{"compound": "ZrGeTe", "space_group": "P4/nmm", "method": "r2SCAN+rVV10", "magnetic moment per formula unit [μB]": 0.00}
{"compound": "MgMnBi", "space_group": "F-43m", "method": "PW91", "remark": "another spin order may be lower", "net magnetic moment [μB per formula unit]": 3.70}